First-principles data

According to r²SCAN+U, CrMo8O27 (space group Ama2) has a total spin moment per formula unit of 0.00 μB.